Formula; Space group; Theory; Result
Ca2B5O9Cl·H2O; Cc; DFT-r2SCAN; "1s orbital population per H atom (occupied states) 0.4; occupied H 1s band center relative to the valence band maximum -7.11 eV; 2p orbital population per B atom (occupied states) 1.1; occupied B 2p band center relative to the valence band maximum -5.09 eV; 2p orbital population per O atom (occupied states) 5.0; occupied O 2p band center relative to the valence band maximum -3.07 eV"
Sr3Sn13; Amm2; DFT-r2SCAN; "5s orbital population per Sn atom (occupied states) 1.7; mean energy of the filled tin 5s states measured from the Fermi level -6.74 eV; 5p orbital population per Sn atom (occupied states) 2.6; mean energy of the filled tin 5p states measured from the Fermi level -2.76 eV"
intermetallic Y3RhPt2In3; P-62m, #189; DFT-r2SCAN; "4d orbital population per Y atom (occupied states) 2.0; mean energy of the filled yttrium 4d states measured from the Fermi level -2.58 eV; 4d orbital population per Rh atom (occupied states) 8.5; mean energy of the filled rhodium 4d states measured from the Fermi level -2.24 eV; 5d orbital population per Pt atom (occupied states) 9.0; mean energy of the filled platinum 5d states measured from the Fermi level -3.40 eV"
Ca2Rh4InGa3; P-4m2; DFT-r2SCAN; "4d orbital population per Rh atom (occupied states) 8.6; mean energy of the filled rhodium 4d states measured from the Fermi level -2.22 eV; 5s orbital population per In atom (occupied states) 1.1; mean energy of the filled indium 5s states measured from the Fermi level -6.09 eV; 5p orbital population per In atom (occupied states) 2.0; mean energy of the filled indium 5p states measured from the Fermi level -3.29 eV"
Ti2Rh2Zn; Immm; DFT-r2SCAN; "3d orbital population per Ti atom (occupied states) 2.9; mean energy of the filled titanium 3d states measured from the Fermi level -2.16 eV; 4d orbital population per Rh atom (occupied states) 8.4; mean energy of the filled rhodium 4d states measured from the Fermi level -3.13 eV; 3d orbital population per Zn atom (occupied states) 9.9; mean energy of the filled zinc 3d states measured from the Fermi level -7.32 eV"
LiRaZr2F11; I4/m; DFT-r2SCAN; "4d orbital population per Zr atom (occupied states) 1.5; occupied Zr 4d band center relative to the valence band maximum -2.87 eV; 2p orbital population per F atom (occupied states) 5.6; occupied F 2p band center relative to the valence band maximum -1.50 eV"
cesium hafnium sulfide Cs4HfS4; I-42m, #121; r2SCAN+rVV10; "5p orbital population per Cs atom (occupied states) 6.0; occupied Cs 5p band center relative to the valence band maximum -7.82 eV; 5d orbital population per Hf atom (occupied states) 2.8; 3p orbital population per S atom (occupied states) 5.0; occupied S 3p band center relative to the valence band maximum -0.93 eV"
PbSe; Cm; r2SCAN+rVV10; "6s orbital population per Pb atom (occupied states) 1.9; occupied Pb 6s band center relative to the valence band maximum -7.28 eV; 6p orbital population per Pb atom (occupied states) 1.7; 4p orbital population per Se atom (occupied states) 4.5; occupied Se 4p band center relative to the valence band maximum -2.03 eV"
Sr3RhTi2O9; P4/mmm; DFT-r2SCAN; "4d orbital population per Rh atom (occupied states) 6.9; mean energy of the filled rhodium 4d states measured from the Fermi level -4.04 eV; 3d orbital population per Ti atom (occupied states) 2.0; mean energy of the filled titanium 3d states measured from the Fermi level -4.26 eV; 2p orbital population per O atom (occupied states) 5.0; mean energy of the filled oxygen 2p states measured from the Fermi level -3.33 eV"
LaRhPF; P4/nmm, #129; DFT-r2SCAN; "3p orbital population per P atom (occupied states) 3.5; mean energy of the filled phosphorus 3p states measured from the Fermi level -4.50 eV; 2p orbital population per F atom (occupied states) 5.5; mean energy of the filled fluorine 2p states measured from the Fermi level -7.39 eV"
LaMgZn2Si2; P-3m1; DFT-r2SCAN; "3p orbital population per Si atom (occupied states) 3.7; mean energy of the filled silicon 3p states measured from the Fermi level -3.17 eV"
C6H6BrCdNO3; P-1; r2SCAN+rVV10; "2p orbital population per N atom (occupied states) 3.7; occupied N 2p band center relative to the valence band maximum -4.06 eV; 1s orbital population per H atom (occupied states) 0.6; occupied H 1s band center relative to the valence band maximum -5.79 eV; 4d orbital population per Cd atom (occupied states) 10; occupied Cd 4d band center relative to the valence band maximum -6.25 eV"